CuFe2Rh3S8 (copper iron rhodium sulfide) [R3m, no. 160] (absolute temperature 300 K) was studied in DFT (r2SCAN), where its frequency below which heat is carried in 100 nm grains (50%) equals 68 cm-1 and its frequency below which heat is carried in 100 nm grains (90%) equals 137 cm-1. Within DFT (r2SCAN), Sm2AlGe3 (samarium aluminum germanide) [Pnma, no. 62] is found to have a density of 6.85 g/cm³. the Sr-Pt-Au compound Sr2Pt2Au [Immm, no. 71] was studied in DFT (r2SCAN), where its elastic constant (C11) equals 141 GPa, its elastic constant (C12) equals 91.3 GPa, its elastic constant (C13) equals 43.2 GPa, its elastic constant (C22) equals 133 GPa, its elastic constant (C23) equals 50.9 GPa and its elastic constant (C33) equals 115 GPa. Within DFT (r2SCAN), the Ca-Mg-In compound Ca3Mg2In2 [Immm, no. 71] is found to have a resistivity times mean free path along worst axis of 70.2 ×10⁻¹⁶ Ω m².